## NiPdF5 (#2)
r2SCAN+U shifted to the HSE06 gap results
calculated optical absorption onset relative to Eg: 0.25 eV
photon energy hν at the 10 per micron onset of direct absorption: 2.89 eV
direct absorption coefficient at 589 nm: 0.00 per μm
ideal solar cell efficiency for a 0.5 μm thick absorber with direct absorption only: 5.3 %

## Ba3Sr3As2P4 (#189)
r2SCAN+rVV10 shifted to the HSE06 gap results
calculated optical absorption onset relative to Eg: 0.70 eV
photon energy hν at the 10 per micron onset of direct absorption: 2.04 eV
ideal solar cell efficiency for a 0.5 μm thick absorber with direct absorption only: 14.5 %

## KFeS2 (potassium dithioferrate) (#15)
r2SCAN shifted to the HSE06 gap results
calculated optical absorption onset relative to Eg: 0.16 eV
photon energy hν at the 10 per micron onset of direct absorption: 2.98 eV
direct absorption coefficient at 589 nm: 0.00 per μm
ideal solar cell efficiency for a 0.5 μm thick absorber with direct absorption only: 9.3 %

## FeZr6Cl14 (Cmce)
r2SCAN+rVV10 shifted to the HSE06 gap results
calculated optical absorption onset relative to Eg: 0.08 eV
photon energy hν at the 10 per micron onset of direct absorption: 2.50 eV
direct absorption coefficient at 589 nm: 0.00 per μm
ideal solar cell efficiency for a 0.5 μm thick absorber with direct absorption only: 14.9 %

## Sr16Mn8O29 (P1)
r2SCAN+U shifted to the HSE06 gap results
calculated optical absorption onset relative to Eg: 0.04 eV
photon energy hν at the 10 per micron onset of direct absorption: 3.49 eV
direct absorption coefficient at 589 nm: 0.00 per μm
ideal solar cell efficiency for a 0.5 μm thick absorber with direct absorption only: 7.5 %

## CdO (P63/m)
r2SCAN shifted to the HSE06 gap results
calculated optical absorption onset relative to Eg: 0.02 eV
photon energy hν at the 10 per micron onset of direct absorption: 2.12 eV
direct absorption coefficient at 589 nm: 9.9 per μm
ideal solar cell efficiency for a 0.5 μm thick absorber with direct absorption only: 31.2 %

## KRhHF6 (#1)
r2SCAN shifted to the HSE06 gap results
calculated optical absorption onset relative to Eg: 0.01 eV
photon energy hν at the 10 per micron onset of direct absorption: 2.44 eV
direct absorption coefficient at 589 nm: 0.00 per μm
ideal solar cell efficiency for a 0.5 μm thick absorber with direct absorption only: 6.6 %

## Na3Er2SbTe6 (#12)
r2SCAN+rVV10 shifted to the HSE06 gap results
remark: 4f levels left out
calculated optical absorption onset relative to Eg: 0.10 eV
photon energy hν at the 10 per micron onset of direct absorption: 2.49 eV
direct absorption coefficient at 589 nm: 0.00 per μm
ideal solar cell efficiency for a 0.5 μm thick absorber with direct absorption only: 13.3 %

## Li2HgO2 (#139)
r2SCAN shifted to the HSE06 gap results
calculated optical absorption onset relative to Eg: 1.19 eV
photon energy hν at the 10 per micron onset of direct absorption: 3.86 eV
direct absorption coefficient at 589 nm: 0.00 per μm
ideal solar cell efficiency for a 0.5 μm thick absorber with direct absorption only: 5.6 %

## Fr5AgO2Te (#123)
r2SCAN+rVV10 shifted to the HSE06 gap results
calculated optical absorption onset relative to Eg: 1.05 eV
photon energy hν at the 10 per micron onset of direct absorption: 3.27 eV
direct absorption coefficient at 589 nm: 0.016 per μm
ideal solar cell efficiency for a 0.5 μm thick absorber with direct absorption only: 5.0 %

## CsMoBr6 (#15)
r2SCAN+U+rVV10 shifted to the HSE06 gap results
calculated optical absorption onset relative to Eg: 0.13 eV
photon energy hν at the 10 per micron onset of direct absorption: 1.26 eV
direct absorption coefficient at 589 nm: 19 per μm
ideal solar cell efficiency for a 0.5 μm thick absorber with direct absorption only: 26.7 %

## CdSe (cadmium selenide) (#176)
r2SCAN+rVV10 shifted to the HSE06 gap results
calculated optical absorption onset relative to Eg: 0.08 eV
photon energy hν at the 10 per micron onset of direct absorption: 2.86 eV
direct absorption coefficient at 589 nm: 3.7 per μm
ideal solar cell efficiency for a 0.5 μm thick absorber with direct absorption only: 24.0 %

## Ag2NpI6 (#146)
r2SCAN+rVV10 shifted to the HSE06 gap results
calculated optical absorption onset relative to Eg: 0.06 eV
photon energy hν at the 10 per micron onset of direct absorption: 1.72 eV
direct absorption coefficient at 589 nm: 6.4 per μm
ideal solar cell efficiency for a 0.5 μm thick absorber with direct absorption only: 28.7 %

## TlAgS (#62)
r2SCAN shifted to the HSE06 gap results
calculated optical absorption onset relative to Eg: 0.25 eV
photon energy hν at the 10 per micron onset of direct absorption: 2.35 eV
direct absorption coefficient at 589 nm: 7.6 per μm
ideal solar cell efficiency for a 0.5 μm thick absorber with direct absorption only: 26.3 %

## MnSc2S4 (#12)
r2SCAN shifted to the HSE06 gap results
calculated optical absorption onset relative to Eg: 0.18 eV
photon energy hν at the 10 per micron onset of direct absorption: 2.88 eV
direct absorption coefficient at 589 nm: 0.00 per μm
ideal solar cell efficiency for a 0.5 μm thick absorber with direct absorption only: 15.6 %

## Rb2BaCdSb2 (#26)
r2SCAN+rVV10 shifted to the HSE06 gap results
calculated optical absorption onset relative to Eg: 0.09 eV
photon energy hν at the 10 per micron onset of direct absorption: 1.86 eV
direct absorption coefficient at 589 nm: 14 per μm
ideal solar cell efficiency for a 0.5 μm thick absorber with direct absorption only: 22.1 %

## Ba2V2F11 (#145)
r2SCAN+U shifted to the HSE06 gap results
calculated optical absorption onset relative to Eg: 0.00 eV
photon energy hν at the 10 per micron onset of direct absorption: 1.92 eV
direct absorption coefficient at 589 nm: 16 per μm
ideal solar cell efficiency for a 0.5 μm thick absorber with direct absorption only: 11.6 %

## NaEuPO4 (#63)
r2SCAN shifted to the HSE06 gap results
calculated optical absorption onset relative to Eg: 0.49 eV
photon energy hν at the 10 per micron onset of direct absorption: 3.33 eV
direct absorption coefficient at 589 nm: 0.00 per μm
ideal solar cell efficiency for a 0.5 μm thick absorber with direct absorption only: 6.1 %

## C20H10Cl2N2O2 (dichloroquinacridone) (#2)
r2SCAN+rVV10 shifted to the HSE06 gap results
calculated optical absorption onset relative to Eg: 0.07 eV
photon energy hν at the 10 per micron onset of direct absorption: 2.12 eV
ideal solar cell efficiency for a 0.5 μm thick absorber with direct absorption only: 13.4 %

## RbLaTeBr2 (#63)
r2SCAN+rVV10 shifted to the HSE06 gap results
calculated optical absorption onset relative to Eg: 0.00 eV
photon energy hν at the 10 per micron onset of direct absorption: 3.50 eV
direct absorption coefficient at 589 nm: 4.6 per μm
ideal solar cell efficiency for a 0.5 μm thick absorber with direct absorption only: 26.9 %

## AgBrCl6 (P-1)
r2SCAN+rVV10 shifted to the HSE06 gap results
calculated optical absorption onset relative to Eg: 0.02 eV
photon energy hν at the 10 per micron onset of direct absorption: 1.66 eV
direct absorption coefficient at 589 nm: 23 per μm
ideal solar cell efficiency for a 0.5 μm thick absorber with direct absorption only: 30.9 %

## CaMg2Bi2 (#164)
r2SCAN+rVV10 shifted to the HSE06 gap results
calculated optical absorption onset relative to Eg: 0.17 eV
photon energy hν at the 10 per micron onset of direct absorption: 2.28 eV
direct absorption coefficient at 589 nm: 6.8 per μm
ideal solar cell efficiency for a 0.5 μm thick absorber with direct absorption only: 27.5 %

## NiCo3O8 (#12)
r2SCAN+U shifted to the HSE06 gap results
calculated optical absorption onset relative to Eg: 0.15 eV
photon energy hν at the 10 per micron onset of direct absorption: 2.90 eV
direct absorption coefficient at 589 nm: 0.00 per μm
ideal solar cell efficiency for a 0.5 μm thick absorber with direct absorption only: 9.4 %

## CsZnScTe2Se (#63)
r2SCAN+rVV10 shifted to the HSE06 gap results
calculated optical absorption onset relative to Eg: 0.05 eV
photon energy hν at the 10 per micron onset of direct absorption: 2.30 eV
direct absorption coefficient at 589 nm: 6.0 per μm
ideal solar cell efficiency for a 0.5 μm thick absorber with direct absorption only: 25.3 %